DFT results

According to B3LYP, CuAu-ordered InGaP2 in P-4m2 has a calculated direct gap E<sub>g</sub>^dir of 1.66 eV, a calculated band gap in the presence of spin-orbit coupling of 1.62 eV, a volumetric mass density of 4.29 g/cc and a ΔE vs. competing phases of 30 meV per atom. Experiment gives Ga0.5In0.5P (alloy, F-43m) a band gap of 1.98 eV.

At the r2SCAN level, the tetragonal Heusler Rh<sub>2</sub>FeSn (101) surface (a half-occupied layer of Fe termination above Rh) shows a local magnetic moment of the topmost Fe atoms of 3.35 μ_B and a local magnetic moment of the topmost Rh atoms of 0.41 μ_B.